At the HSE06+BSE level, monoclinic Mg₂HfO₄ in C2/m, #12 shows a binding energy of the lowest direct exciton of 0.585 eV, an energy of the lowest bright exciton of 4.931 eV and a refractive index at 589 nm with excitons of 1.896.

According to HSE06+BSE, rhombohedral KAgC₂N₂ in R-3m, #166 ([1-100] axis strained uniaxially by -1%) has a binding energy of the lowest direct exciton of 1.640 eV, an energy of the lowest bright exciton of 3.102 eV and a refractive index at 589 nm with excitons of 1.814. When unstrained KAgC2N2 (P-31c) is measured, the refractive index is 1.63 (at 589 nm, along c, 298 K).

According to HSE06+BSE, HgB2GeO6 in R-3 (-2.25% biaxial strain in the (11-20) plane, other dimensions held) has a binding energy of the lowest direct exciton of 0.577 eV and a refractive index at 589 nm with excitons of 1.965.

At the HSE06+BSE level, K2MgGeO4 in I-4 shows a binding energy of the lowest direct exciton of 0.855 eV and a refractive index at 589 nm with excitons of 1.754.

At the HSE06+BSE level, NaGaS2 in P-3m1 (on the lattice of NaAlS2) shows a binding energy of the lowest direct exciton of 0.381 eV and a refractive index at 589 nm with excitons of 2.690.

According to HSE06+BSE, a nanosheet of rhombohedral ZrTiSnS₆ in R3, #146 (1-layer) has a binding energy of the lowest direct exciton of 0.580 eV and an energy of the lowest bright exciton of 1.185 eV.

According to HSE06+BSE, tetragonal XeF₂ in I4/mmm, #139 ([001] axis strained uniaxially by -1.5%) has a binding energy of the lowest direct exciton of 3.485 eV and an energy of the lowest bright exciton of 2.795 eV.

According to HSE06+BSE, tetragonal ScTaO₄ in I-4m2, #119 has a binding energy of the lowest direct exciton of 0.549 eV, an energy of the lowest bright exciton of 4.024 eV and a refractive index at 589 nm with excitons of 2.176.